Calculated properties

1. PdSnSrZn2 [Imm2]: DFT-r2SCAN hull distance 134 meV atom⁻¹, cohesive energy per atom 2.90 eV per atom, total DOS at the Fermi energy 0.37 per eV per atom, bare Sommerfeld coefficient 4.30 mJ/(mol K²), mass density 6.70 g/cm³, formation energy with SOC -0.474 eV per atom
2. Ag2Ca [Imma]: DFT-r2SCAN hull distance 0.0 meV atom⁻¹, cohesive energy per atom 2.89 eV per atom, total DOS at the Fermi energy 0.36 per eV per atom, bare Sommerfeld coefficient 2.52 mJ/(mol K²), mass density 6.15 g/cm³
3. Al2BiO8Sb [Cmmm]: DFT-r2SCAN vibrational contribution to the entropy at 50 K 7 J/(mol K), vibrational contribution to the entropy at 100 K 34 J/(mol K), vibrational contribution to the entropy at 200 K 108 J/(mol K), vibrational contribution to the entropy at 298 K 181 J/(mol K), vibrational contribution to the entropy at 600 K 354 J/(mol K), vibrational contribution to the entropy at 1000 K 497 J/(mol K)
4. CoNiTe4 [P2/m]: r2SCAN+rVV10 hull distance 0.0 meV atom⁻¹, cohesive energy per atom 3.54 eV per atom, total DOS at the Fermi energy 0.35 per eV per atom, bare Sommerfeld coefficient 4.98 mJ/(mol K²), mass density 7.67 g/cm³, formation energy with SOC -0.223 eV per atom